First-principles data

At the PET-OMAD-S (machine-learned potential) level, NbW2Mo [Imm2] shows a unit cell volume of 128.1 Å³ and a number of formula units Z of 2.

At the hybrid DFT (HSE06) level, SrCaPt2Al6 [Amm2, #38] shows a unit cell volume (20 atoms) of 405.2 Å³.

At the PBEsol+D3(BJ) level, Li6NI3 [I4/m, #87] shows a unit cell volume (20 atoms) of 389.1 Å³ and a volume per atom of 19.45 Å³.

At the DFT (LDA) level, ZnGa2SeS3 [Cm, #8] shows a unit cell volume of 285.7 Å³, a number of formula units Z of 2 and a volume per atom of 20.41 Å³.